Compound & Space group & Functional & Mean intraband plasma frequency [eV] \\
\hline
KSrNb2O6 & P4/mmm & r²SCAN, from the Fermi surface & 3.71 \\
SrAl2H2 & P-3m1 & r²SCAN, from the Fermi surface & 1.38 \\